Sc<sub>2</sub>Te<sub>3</sub> in Fddd, No. 70, at 600 K by r2SCAN+rVV10 => force from third-order IFCs as % of that from second-order IFCs at classical thermal displacements 27, four-phonon share of heat-carrying phonon scattering in per cent 9, percentage of lattice thermal conductivity from wave-like tunnelling 13